Computed values

Calculations on rhombohedral LiSbTe₂ in R3̄m with r2SCANh yield a volume of the conventional unit cell (hexagonal axes, Z = 3) of 342.1 Å³.

With r2SCAN+U, we obtain for monoclinic manganese iron oxide Mn₃Fe₂O₈ in C2/m a volume of the conventional unit cell (Z = 2) of 300.3 Å³ and a volume per atom of 11.55 Å³.